When Sr2YFeO5 (Cmc21) (at 600 K) is calculated with r2SCAN+U, the frequency ω at which the normalized cumulative κ<sub>L</sub> reaches 50% is 64 cm-1 and the frequency ω at which the normalized cumulative κ<sub>L</sub> reaches 90% is 225 cm-1.
When MgInSn (I4mm) is calculated with r2SCAN, the g(E<sub>F</sub>) is 0.45 per eV per atom.
We ran r2SCAN+rVV10 on Y2FeS5 (Pnnm) and found that its density is 4.22 g/cc, its energy relative to competing phases is 116 meV per atom and its E<sub>coh</sub> per atom is 5.24 eV per atom.
When ZrS<sub>2</sub> (R-3m, No. 166) (at 300 K) is calculated with r2SCAN+rVV10, the 100 × F<sub>cubic</sub>/F<sub>harmonic</sub> at classical thermal displacements is 17, the four-phonon share of heat-carrying phonon scattering in per cent is 9 and the coherence contribution to lattice thermal conductivity in percent is 1.
We ran r2SCAN on Ag<sub>2</sub>SiO<sub>3</sub> (P2<sub>1</sub>2<sub>1</sub>2<sub>1</sub>, No. 19) (at 300 K) and found that its Λ<sub>median</sub> of heat-carrying phonons is 6.4 nm, its median velocity of the phonons responsible for heat conduction is 1.6 km/s and its median relaxation time τ of the heat carriers is 5.1 ps.
When ZnTiF<sub>6</sub>·6H<sub>2</sub>O (R-3, No. 148) is calculated with r2SCAN+rVV10 shifted to the HSE06 gap, the direct-transition absorption onset at α = 1 × 10⁴ cm⁻¹ is 5.41 eV, the calculated energy difference ΔE (absorption onset minus band gap) is 0.04 eV, the direct-transition absorption onset at α = 10 × 10⁴ cm⁻¹ is 6.72 eV, the optical absorption coefficient for vertical transitions at a wavelength of 589 nm is 0.00 per μm and the ideal solar cell efficiency for a 0.5 μm thick absorber with direct absorption only is 0.0 %.
When LuBiO3 (R3c) is calculated with r2SCAN, the one-dimensional r.m.s. amplitude of vibration of lutetium atoms at 0 K is 0.031 Å, the one-dimensional r.m.s. amplitude of vibration of bismuth atoms at 0 K is 0.033 Å and the one-dimensional r.m.s. amplitude of vibration of oxygen atoms at 0 K is 0.059 Å.
We ran r2SCAN + SOC on ScLa<sub>2</sub>Cs<sub>3</sub>Se<sub>6</sub> (C2/m, No. 12) and found that its valence-band spin-splitting energy is 0.00 meV, its linear spin-splitting coefficient for holes is 0.00 eV Å, its conduction-band spin splitting Δ<sub>c</sub> is 0.00 meV and its coefficient α of the linear-in-k spin splitting in the conduction band is 0.00 eV Å.
When WCrMg<sub>2</sub>O<sub>6</sub> (P2<sub>1</sub>/c, No. 14) is calculated with r2SCAN+U, the effective density of states for holes at T = 300 K is 4.5e+19 cm^-3, the splitting between the top valence band and the next same-spin band is 0.10 eV and the energy offset to the valence-band maximum of the other spin channel is 2.41 eV.
We ran r2SCAN on GaNi<sub>6</sub>As (P4/mmm, No. 123) and found that its slope of ln(magnetic moment) vs. ln(volume) is 4.05 and its bulk modulus of elasticity is 207 GPa.
When Ge<sub>2</sub>Sb<sub>2</sub>Te<sub>5</sub> (0001) [P-3m1] on a GeS (100) [Pnma] substrate is calculated with r2SCAN+rVV10, the work of separation per unit area is 0.327 J/m², the minimum distance across the interface d<sub>min</sub> is 3.65 Å and the interface dipole potential is -0.0250 eV.
We ran GW (G0W0@r2SCAN) on TiGeO<sub>3</sub> (I4/m, No. 87) and found that its calculated smallest direct band-gap energy E<sub>g</sub>,dir is 3.39 eV, its Z(VBM) is 0.76, its quasiparticle weight at the conduction band minimum is 0.75, its calculated energy gap including spin-orbit interaction is 3.39 eV and its calculated spin-orbit-corrected direct band-gap energy is 3.39 eV.
We ran r2SCAN on Ni2Cu49Ge6 (C2/m) and found that its K<sub>0</sub> is 159 GPa.
When AlScAg<sub>2</sub>Se<sub>4</sub> (Pmn2<sub>1</sub>, No. 31) is calculated with r2SCAN+rVV10 shifted to the HSE06 gap, the refractive index n (λ → ∞) is 2.46, the ε<sub>inf</sub> is 6.07, the optical constant n at 589 nm is 2.65, the optical birefringence (λ → ∞) is 0.086, the birefringence at 589 nm is 0.118 and the direct-transition absorption onset at α = 1 × 10⁴ cm⁻¹ is 2.93 eV.
Experimentally, MnO (Fm-3m) has a shear modulus of 68.9 GPa (rock salt, single crystal, 303 K, Hill average from single-crystal constants, resonance) and a Young's modulus of 176 GPa (polycrystal, 298 K). We ran r2SCAN+U on rock-salt MnO and found that its shear modulus is 68 GPa and its Young's modulus E is 179 GPa.
We ran r2SCAN+U on NiSbO<sub>2</sub> (C222<sub>1</sub>, No. 20) and found that its C<sub>11</sub> is 123 GPa, its C<sub>12</sub> is 35.2 GPa, its C<sub>13</sub> is 67.2 GPa, its C<sub>22</sub> is 113 GPa, its C<sub>23</sub> is 43.9 GPa and its C<sub>33</sub> is 147 GPa.
We ran r2SCAN on MoCaLiO<sub>4</sub>Cl (P2<sub>1</sub>/m, No. 11) and found that its VB1–VB2 splitting is 0.03 eV.
We ran r2SCAN on ordered MnSn<sub>0.5</sub>Ge<sub>0.5</sub> (P6/mmm, No. 191) and found that its density is 7.23 g/cc, its energy relative to competing phases is 103 meV per atom, its E<sub>coh</sub> per atom is 3.43 eV per atom and its density of states at the Fermi level is 0.36 per eV per atom.
We ran PBEsol on VGdO<sub>4</sub> (I4<sub>1</sub>/amd, No. 141) (+1% uniaxial strain along [110]) and found that its ⟨ε<sub>⊥</sub>⟩ is -0.425 %.
When ordered Ta<sub>0.5</sub>Nb<sub>0.5</sub>W<sub>3</sub> (Cmmm, No. 65) is calculated with LDA, the electronic DOS in a window of about ±0.2 eV centered on the Fermi energy is 0.406 states/eV per atom.
When HfMnBi<sub>2</sub>S<sub>6</sub> (C2/m, No. 12) is calculated with r2SCAN, the largest atom-resolved magnetic moment is 4.27 μB, the net magnetization is 0.00 T and the min(E<sub>non</sub>-FM) − E<sub>FM</sub> is -13 meV per magnetic atom.
We ran r2SCAN on SnGa<sub>2</sub>La (P4/mmm, No. 123) and found that its number of 4p electrons per gallium atom in filled states is 1.8, its occupied Ga 4p band center relative to the Fermi level is -2.75 eV, its number of 5s electrons per tin atom in filled states is 1.3, its occupied Sn 5s band center relative to the Fermi level is -7.04 eV, its number of 5p electrons per tin atom in filled states is 2.4 and its occupied Sn 5p band center relative to the Fermi level is -2.65 eV.
When CuCaSr<sub>2</sub>Ba (P4/mmm, No. 123) is calculated with r2SCAN, the absorption cross section per unit volume of a small sphere in water from 400 to 700 nm is 50 μm²/μm³ and the absorption cross section per unit volume of a small sphere in water from 700 to 1350 nm is 8.7 μm²/μm³.
When MnTa<sub>2</sub>Se<sub>4</sub> (C2/m, No. 12) (spins up-up-down) is calculated with HSE06, the calculated bandgap energy is 0.00 eV.